Calculations on Dion–Jacobson layered perovskite Nb$_{2}$BiCsO$_{7}$ with r²SCAN yield an average frequency weighted by the Cs partial VDOS of 63 1/cm, an average frequency weighted by the Bi partial VDOS of 97 1/cm, an average frequency weighted by the Nb partial VDOS of 254 1/cm and an average frequency weighted by the O partial VDOS of 403 1/cm. With r²SCAN+rVV10 with HSE06 band edges, we obtain for single-layer α-In$_{2}$Se$_{3}$ (tetrahedral In down) in contact with RuAl(110) (remark: the sheet didn't stay whole; this method failed a lab check: a barrier's change between two contacts, against spectra) an n-type barrier height of 0.132 eV and a p-type barrier height of 1.41 eV. With PET-OMat-S (machine-learned potential), we obtain for rock-salt ZnO (space group Fm-3m) (-1% uniaxial strain along [111]) an E$_{strain}$ of 0.670 meV per atom and a σ (uniaxial, tension positive) of -2.052 GPa. With r²SCAN, we obtain for monoclinic TlH$_{5}$P$_{2}$O$_{8}$ (space group C2/c, #15) an E above hull of 0.0 meV per atom, a cohesive energy E$_{c}$ of 4.35 eV/atom, a mass per unit volume of 3.56 g/cc and a heat of formation with spin-orbit effects included of -1.631 eV/atom.